When tetragonal NiCa2AsN (P4/mmm, No. 123) is calculated with r2SCAN, the main component Vzz of the EFG tensor at Ca is -2.69 ×10²¹ V/m², the EFG asymmetry parameter η at the Ca site is 0.77, the Ca NQCC (absolute value) is 2.66 MHz, the highest NQR transition frequency for Ca is 0.533 MHz, the main component Vzz of the EFG tensor at Ni is -2.78 ×10²¹ V/m² and the EFG asymmetry parameter η at the Ni site is 0.00.
We ran r2SCAN on i-MAX Al3Cr4Zr2C3 and found that its main component Vzz of the EFG tensor at Zr is -1.75 ×10²¹ V/m², its EFG asymmetry parameter η at the Zr site is 0.46, its Zr NQCC (absolute value) is 7.45 MHz and its highest NQR transition frequency for Zr is 2.15 MHz.
We ran r2SCAN on monoclinic Mg5CrS6 (magnesium chromium sulfide) (C2/m, No. 12) and found that its main component Vzz of the EFG tensor at Cr is 9.12 ×10²¹ V/m², its EFG asymmetry parameter η at the Cr site is 0.00, its Cr NQCC (absolute value) is 33.1 MHz and its highest NQR transition frequency for Cr is 16.5 MHz.
We ran r2SCAN on hexagonal MgRh3B (magnesium rhodium boride) (P63/mmc, No. 194) and found that its main component Vzz of the EFG tensor at B is 0.12 ×10²¹ V/m², its EFG asymmetry parameter η at the B site is 0.00, its B NQCC (absolute value) is 0.119 MHz and its highest NQR transition frequency for B is 0.059 MHz.
When orthorhombic CoFeCrO4 (cobalt iron chromium oxide) (Imma, No. 74) is calculated with r2SCAN+U, the main component Vzz of the EFG tensor at Co is 9.87 ×10²¹ V/m², the EFG asymmetry parameter η at the Co site is 0.70, the Co NQCC (absolute value) is 100 MHz, the highest NQR transition frequency for Co is 20.4 MHz, the main component Vzz of the EFG tensor at Fe is 0.53 ×10²¹ V/m² and the EFG asymmetry parameter η at the Fe site is 0.26.
We ran r2SCAN+rVV10 on CsNb4Br11 (Pmma) and found that its main component Vzz of the EFG tensor at Cs is -1.18 ×10²¹ V/m², its EFG asymmetry parameter η at the Cs site is 0.90, its Cs NQCC (absolute value) is 0.098 MHz and its highest NQR transition frequency for Cs is 0.019 MHz.
When tetragonal CaIrSb2 (calcium iridium antimonide) (P4/nmm, No. 129) is calculated with r2SCAN, the main component Vzz of the EFG tensor at Ca is -1.09 ×10²¹ V/m², the EFG asymmetry parameter η at the Ca site is 0.00, the Ca NQCC (absolute value) is 1.08 MHz and the highest NQR transition frequency for Ca is 0.231 MHz.
When orthorhombic intermetallic Mg3Pd2Ga3 (Cmcm, No. 63) is calculated with r2SCAN, the main component Vzz of the EFG tensor at Pd is 3.82 ×10²¹ V/m², the EFG asymmetry parameter η at the Pd site is 0.67, the Pd NQCC (absolute value) is 61.0 MHz and the highest NQR transition frequency for Pd is 17.1 MHz.
We ran r2SCAN+rVV10 on RhV2S6 (C2/m) and found that its main component Vzz of the EFG tensor at Rh is 9.00 ×10²¹ V/m², its EFG asymmetry parameter η at the Rh site is 0.56, its main component Vzz of the EFG tensor at V is 1.58 ×10²¹ V/m², its EFG asymmetry parameter η at the V site is 0.36, its V NQCC (absolute value) is 1.98 MHz and its highest NQR transition frequency for V is 0.419 MHz.
We ran r2SCAN on LaCu9Ag2 (R-3m) and found that its main component Vzz of the EFG tensor at La is 2.31 ×10²¹ V/m², its EFG asymmetry parameter η at the La site is 0.00, its La NQCC (absolute value) is 11.5 MHz, its highest NQR transition frequency for La is 2.47 MHz, its main component Vzz of the EFG tensor at Ag is 1.03 ×10²¹ V/m² and its EFG asymmetry parameter η at the Ag site is 0.00.
We ran r2SCAN+rVV10 on BaAgP (Cmcm) and found that its main component Vzz of the EFG tensor at Ba is -12.0 ×10²¹ V/m², its EFG asymmetry parameter η at the Ba site is 0.17, its Ba NQCC (absolute value) is 68.6 MHz, its highest NQR transition frequency for Ba is 34.5 MHz, its main component Vzz of the EFG tensor at Ag is -23.2 ×10²¹ V/m² and its EFG asymmetry parameter η at the Ag site is 0.10.
When monoclinic intermetallic Ta3NbRu (C2/m, No. 12) is calculated with r2SCAN, the main component Vzz of the EFG tensor at Nb is 4.78 ×10²¹ V/m², the EFG asymmetry parameter η at the Nb site is 0.24, the Nb NQCC (absolute value) is 37.0 MHz, the highest NQR transition frequency for Nb is 6.13 MHz, the main component Vzz of the EFG tensor at Ru is -4.25 ×10²¹ V/m² and the EFG asymmetry parameter η at the Ru site is 0.01.
We ran r2SCAN+rVV10 on rhombohedral CsLaTe2 (cesium lanthanum telluride) (R-3m, No. 166) and found that its main component Vzz of the EFG tensor at Cs is -8.03 ×10²¹ V/m², its EFG asymmetry parameter η at the Cs site is 0.00, its Cs NQCC (absolute value) is 0.666 MHz, its highest NQR transition frequency for Cs is 0.143 MHz, its main component Vzz of the EFG tensor at La is 2.14 ×10²¹ V/m² and its EFG asymmetry parameter η at the La site is 0.00.
We ran r2SCAN on tetragonal intermetallic WMo (P4/nmm, No. 129) and found that its main component Vzz of the EFG tensor at W is -1.87 ×10²¹ V/m², its EFG asymmetry parameter η at the W site is 0.00, its main component Vzz of the EFG tensor at Mo is 0.85 ×10²¹ V/m², its EFG asymmetry parameter η at the Mo site is 0.00, its Mo NQCC (absolute value) is 0.450 MHz and its highest NQR transition frequency for Mo is 0.135 MHz.
When tetragonal intermetallic Ti2NiGa2 (P4/mbm, No. 127) is calculated with r2SCAN, the main component Vzz of the EFG tensor at Ti is -3.46 ×10²¹ V/m², the EFG asymmetry parameter η at the Ti site is 0.04, the Ti NQCC (absolute value) is 20.7 MHz, the highest NQR transition frequency for Ti is 4.43 MHz, the main component Vzz of the EFG tensor at Ni is -3.09 ×10²¹ V/m² and the EFG asymmetry parameter η at the Ni site is 0.00.
We ran r2SCAN on orthorhombic HgAlF5 (mercury aluminum fluoride) (Immm, No. 71) and found that its main component Vzz of the EFG tensor at Al is 1.46 ×10²¹ V/m², its EFG asymmetry parameter η at the Al site is 0.67, its Al NQCC (absolute value) is 5.17 MHz and its highest NQR transition frequency for Al is 1.44 MHz.
When Sr3Zn2Ga (P4/mmm) is calculated with r2SCAN, the main component Vzz of the EFG tensor at Zn is 0.86 ×10²¹ V/m², the EFG asymmetry parameter η at the Zn site is 0.00, the Zn NQCC (absolute value) is 2.55 MHz, the highest NQR transition frequency for Zn is 0.764 MHz, the main component Vzz of the EFG tensor at Ga is -3.09 ×10²¹ V/m² and the EFG asymmetry parameter η at the Ga site is 0.00.
When tetragonal intermetallic YbZnGaAl2 (I4mm, No. 107) is calculated with r2SCAN, the main component Vzz of the EFG tensor at Zn is -1.65 ×10²¹ V/m², the EFG asymmetry parameter η at the Zn site is 0.00, the Zn NQCC (absolute value) is 4.87 MHz, the highest NQR transition frequency for Zn is 1.46 MHz, the main component Vzz of the EFG tensor at Ga is -2.20 ×10²¹ V/m² and the EFG asymmetry parameter η at the Ga site is 0.00.
We ran r2SCAN+rVV10 on monoclinic K3FeS3 (potassium iron sulfide) (P21/c, No. 14) and found that its main component Vzz of the EFG tensor at Fe is 3.71 ×10²¹ V/m² and its EFG asymmetry parameter η at the Fe site is 0.43.
We ran r2SCAN+rVV10 on monoclinic Sr2LaSe3 (strontium lanthanum selenide) (C2/m, No. 12) and found that its main component Vzz of the EFG tensor at La is -0.11 ×10²¹ V/m², its EFG asymmetry parameter η at the La site is 0.96, its La NQCC (absolute value) is 0.527 MHz and its highest NQR transition frequency for La is 0.102 MHz.
When tetragonal intermetallic Mg8AgIn2 (P4/mmm, No. 123) is calculated with r2SCAN, the main component Vzz of the EFG tensor at Ag is 4.65 ×10²¹ V/m², the EFG asymmetry parameter η at the Ag site is 0.00, the main component Vzz of the EFG tensor at In is 3.66 ×10²¹ V/m², the EFG asymmetry parameter η at the In site is 0.00, the In NQCC (absolute value) is 68.3 MHz and the highest NQR transition frequency for In is 11.4 MHz.
We ran r2SCAN+rVV10 on Zr2PTe2 (R-3m) and found that its main component Vzz of the EFG tensor at Te is -4.42 ×10²¹ V/m² and its EFG asymmetry parameter η at the Te site is 0.00.
When monoclinic CoNbTe2 (cobalt niobium telluride) (P21/c, No. 14) is calculated with r2SCAN+rVV10, the main component Vzz of the EFG tensor at Co is 5.52 ×10²¹ V/m², the EFG asymmetry parameter η at the Co site is 0.76, the Co NQCC (absolute value) is 56.0 MHz, the highest NQR transition frequency for Co is 11.3 MHz, the main component Vzz of the EFG tensor at Nb is 8.96 ×10²¹ V/m² and the EFG asymmetry parameter η at the Nb site is 0.26.
When orthorhombic C10H18AuClCuN4O4 (C2221, No. 20) is calculated with r2SCAN+rVV10, the main component Vzz of the EFG tensor at Cu is -8.45 ×10²¹ V/m², the EFG asymmetry parameter η at the Cu site is 0.05, the Cu NQCC (absolute value) is 45.0 MHz, the highest NQR transition frequency for Cu is 22.5 MHz, the main component Vzz of the EFG tensor at Cl is -0.23 ×10²¹ V/m² and the EFG asymmetry parameter η at the Cl site is 0.59.
When tetragonal intermetallic MoFeNi2 (I4/mmm, No. 139) is calculated with r2SCAN, the main component Vzz of the EFG tensor at Mo is 3.51 ×10²¹ V/m², the EFG asymmetry parameter η at the Mo site is 0.00, the Mo NQCC (absolute value) is 1.87 MHz, the highest NQR transition frequency for Mo is 0.560 MHz, the main component Vzz of the EFG tensor at Fe is 3.48 ×10²¹ V/m² and the EFG asymmetry parameter η at the Fe site is 0.00.
We ran r2SCAN on Y2Au4AlSi3 (P-4m2) and found that its main component Vzz of the EFG tensor at Y is 3.39 ×10²¹ V/m², its EFG asymmetry parameter η at the Y site is 0.59, its main component Vzz of the EFG tensor at Al is -2.10 ×10²¹ V/m², its EFG asymmetry parameter η at the Al site is 0.00, its Al NQCC (absolute value) is 7.46 MHz and its highest NQR transition frequency for Al is 2.24 MHz.
We ran r2SCAN on monoclinic intermetallic Ti3CoPt (P21/m, No. 11) and found that its main component Vzz of the EFG tensor at Co is 3.36 ×10²¹ V/m², its EFG asymmetry parameter η at the Co site is 0.67, its Co NQCC (absolute value) is 34.1 MHz and its highest NQR transition frequency for Co is 6.96 MHz.
When tetragonal intermetallic La3Zn2In (P4/mmm, No. 123) is calculated with r2SCAN, the main component Vzz of the EFG tensor at Zn is 0.55 ×10²¹ V/m², the EFG asymmetry parameter η at the Zn site is 0.00, the Zn NQCC (absolute value) is 1.61 MHz, the highest NQR transition frequency for Zn is 0.483 MHz, the main component Vzz of the EFG tensor at In is -8.78 ×10²¹ V/m² and the EFG asymmetry parameter η at the In site is 0.00.
We ran r2SCAN on trigonal TiMo2CoP4 (titanium molybdenum cobalt phosphide) (P-3m1, No. 164) and found that its main component Vzz of the EFG tensor at Ti is -1.21 ×10²¹ V/m², its EFG asymmetry parameter η at the Ti site is 0.00, its Ti NQCC (absolute value) is 7.24 MHz, its highest NQR transition frequency for Ti is 1.55 MHz, its main component Vzz of the EFG tensor at Mo is -5.07 ×10²¹ V/m² and its EFG asymmetry parameter η at the Mo site is 0.00.
When hexagonal intermetallic URuGa (P-62m, No. 189) is calculated with r2SCAN, the main component Vzz of the EFG tensor at Ga is -5.26 ×10²¹ V/m², the EFG asymmetry parameter η at the Ga site is 0.52, the Ga NQCC (absolute value) is 21.8 MHz and the highest NQR transition frequency for Ga is 11.4 MHz.
We ran r2SCAN on trigonal SrRhNpO6 (strontium rhodium neptunium oxide) (P-31c, No. 163) and found that its main component Vzz of the EFG tensor at O is 6.94 ×10²¹ V/m², its EFG asymmetry parameter η at the O site is 0.61, its O NQCC (absolute value) is 4.30 MHz and its highest NQR transition frequency for O is 1.21 MHz.
When Ca3Y3AgTe8 (R-3m) is calculated with r2SCAN+rVV10, the main component Vzz of the EFG tensor at Ag is 0.59 ×10²¹ V/m², the EFG asymmetry parameter η at the Ag site is 0.00, the main component Vzz of the EFG tensor at Ca is 0.99 ×10²¹ V/m², the EFG asymmetry parameter η at the Ca site is 0.12, the Ca NQCC (absolute value) is 0.977 MHz and the highest NQR transition frequency for Ca is 0.209 MHz.